NiPt3 (R-3m, rhombohedral) was studied in PBEsol+DMFT, where its linear specific heat coefficient γ equals 25.720 mJ/(mol K²).